Ba2Ni3Si5 (space group Ibam) / r2SCAN / optical absorption per unit volume of a small spherical particle in water between 400 and 700 nm: 16 μm²/μm³ / optical absorption per unit volume of a small spherical particle in water between 700 and 1350 nm: 6.1 μm²/μm³